Within hybrid DFT (HSE06), Ca1 H3 Rb1 (Pm3̄m) is found to have a theoretical E_g of 4.46 eV.